## NbAl2Mn3 in P4/mmm
GGA-PBEsol results
transverse speed of sound in a polycrystal: 3.545 km/s
elastic Debye temperature: 501.4 K

## YCo2P2 in I4/mmm
GGA-PBEsol results
transverse speed of sound in a polycrystal: 4.106 km/s
elastic Debye temperature: 570.2 K

## Sc4Au6CuAg in I4mm
HSE results
transverse speed of sound in a polycrystal: 2.032 km/s
elastic Debye temperature: 258.3 K

## Al3As2Sb in Imm2
GGA-PBEsol results
transverse speed of sound in a polycrystal: 3.008 km/s
elastic Debye temperature: 341.7 K

## MnPd3Au2Ni6 in Pmm2
MACE-MPA-0 (machine-learned potential) results
transverse speed of sound in a polycrystal: 1.758 km/s
elastic Debye temperature: 247.8 K

## Fe2CoPtNi2 in P4mm
GGA-PBEsol results
transverse speed of sound in a polycrystal: 2.819 km/s
elastic Debye temperature: 415.0 K

## K3Pr2YS6 in C2/m
PET-OMat-S (machine-learned potential) results
transverse speed of sound in a polycrystal: 2.730 km/s
elastic Debye temperature: 297.1 K

## La2NiPdZn in Cm
GGA-PBEsol results
transverse speed of sound in a polycrystal: 1.679 km/s
elastic Debye temperature: 204.8 K